Calculated properties

Crystal & Space group & Functional & Result \\
\hline
cubic PdSe$_2$ & - & GGA-PBE & volume of the unit cell 246.3 Å³; number of atoms in the cell 12; volume per atom 20.52 Å³ \\
Mn2V2O7 & C2/m & r²SCAN & volume of the unit cell (22 atoms) 273.6 Å³ \\
Cs1 Hg1 I6 La1 & C2, #5 & r²SCAN+rVV10 & volume of the unit cell (Z = 2) 900.4 Å³; volume per atom 50.02 Å³ \\
Cs3KO & P63/mmc & GGA-PBE & volume of the unit cell 664.0 Å³; number of atoms in the cell 10; volume per atom 66.40 Å³ \\